Calculations on KBe$_{2}$F$_{5}$ (space group C2) with r2SCAN+rVV10 yield a bulk modulus K of 26 GPa. With DFT (r2SCAN), we obtain for Ti2ZnC (space group P63/mmc) a magnetization M of 0.00 μB/atom. Calculations on a free-standing 2D crystal of In$_{2}$SeS (space group R3m) (4-layer) with PBE+D3(BJ) yield an energy of cleavage of 0.31 J/m². With PET-OMAD-S (machine-learned potential), we obtain for Ge$_{3}$Sn (space group P-4m2) a ΔH$_{f}$ of 0.04 eV per atom. Calculations on schafarzikite-type MgSb$_{2}$O$_{4}$ with hybrid DFT (HSE06) yield a calculated direct band gap of 3.42 eV. Calculations on Al(CN$_{2}$)F (space group Pmmm) with hybrid DFT (HSE06) yield a ΔH$_{f}$ of -1.28 eV per atom. Calculations on Pd$_{2}$HfTe$_{2}$ (space group I-42d) with r2SCAN+rVV10 yield a crystal density of 8.80 g/cc, an energy relative to competing phases of 75 meV/atom and an E$_{coh}$ of 4.80 eV per atom. Calculations on BaHS(BH$_{4}$) (space group Cm) with DFT (r2SCAN) yield a crystal density of 2.61 g/cc, an energy relative to competing phases of 35 meV/atom and an E$_{coh}$ of 3.50 eV per atom. With r2SCAN+U, we obtain for Li$_{2}$CrO$_{3}$ (space group P-1) a ΔH$_{f}$ of -2.21 eV per atom. With DFT (r2SCAN), we obtain for LiLuS$_{2}$ (space group R-3m) a ΔH$_{f}$ of -2.09 eV per atom. Calculations on HfAu$_{2}$Sn (space group Fm-3m) with MACE-MPA-0 (machine-learned potential) yield a lowest q = 0 optical phonon frequency ν$_{opt}$ (minus sign if imaginary) of 65.71 1/cm. With PET-OMat-S (machine-learned potential), we obtain for AuCuIn (space group F-43m) an atomic volume of 20.8 A^3/atom. Calculations on Ag$_{5}$AsS$_{4}$Cl$_{2}$ (space group Amm2) with r2SCAN+rVV10 yield a magnetization M of 0.00 μB/atom. With DFT (r2SCAN), we obtain for GeO$_{2}$ (space group I-42d) a magnetization M of 0.00 μB/atom. With DFT (PBE), we obtain for Sr$_{3}$Tl$_{2}$Ge (space group Cmcm) a calculated bandgap energy of 0.00 eV. Calculations on CdZn$_{3}$S$_{3}$Se (space group R3m) (under biaxial strain of +2% in the (0001) plane) with DFT (PBEsol) (remark: doubtful) yield a static dielectric constant of 10.1. With DFT (r2SCAN), we obtain for LiLu$_{2}$O$_{2}$N (space group P-3m1) an optical dielectric constant calculated with r2SCAN of 4.96. Calculations on MoTcFeB$_{2}$ (space group Cmmm) with DFT (r2SCAN) yield an energy relative to competing phases of -4 meV/atom and a density of states at the Fermi level of 0.38 per eV per atom. With DFT (r2SCAN), we obtain for CsKLiGaF6 (space group R-3m) a crystal density of 4.30 g/cc and an E$_{coh}$ of 4.18 eV per atom. Measurements on Ag (Fm-3m) find a shear modulus of 28.6 GPa, a Young's modulus of 75 GPa (fcc), a C11 of 124 GPa (fcc, 298 K), a C12 of 92 GPa (cubic, single crystal, 298 K, adiabatic) and a C44 of 43.7 GPa (single crystal). Calculations on Ag with DFT (PBE) yield a mean Fermi speed of 13.90 10⁵ m/s, a VRH shear modulus G of 27.88 GPa, a Hill-averaged Young's modulus of 75.90 GPa, an elastic tensor component C$_{11}$ of 111.4 GPa, an elastic tensor component C$_{12}$ of 81.28 GPa and an elastic tensor component C$_{44}$ of 42.09 GPa. Calculations on zinc-doped GaAs with a dopant concentration of 10^18.96 cm⁻³, grown at 900 °C and anion share 0.45 with VASP (PBEsol) yield a log10 of the free hole concentration p in cm⁻³ of 18.96, an acceptor energy level of 0.0212 eV, a decimal logarithm of the compensation charge density in cm⁻³ of 14.17 and a dopant supersaturation of -0.854 eV. With MACE-MPA-0 (machine-learned potential), we obtain for Ag$_{3}$Cu$_{3}$Sn$_{2}$ (space group P-6m2) a lowest q = 0 optical phonon frequency ν$_{opt}$ (minus sign if imaginary) of 49.20 1/cm. Experimentally, Co9Se8 (Fm-3m) has a formation enthalpy of -617.6 kJ/mol (298.15 K, direct synthesis calorimetry). Calculations on Co$_{9}$Se$_{8}$ (space group Fm-3m) with DFT (r2SCAN) yield a ΔH$_{f}$ of -0.20 eV per atom. Calculations on SnRu$_{2}$TeS$_{2}$ (space group Pc) with DFT (PBE) yield an atomic volume of 19.0 A^3/atom.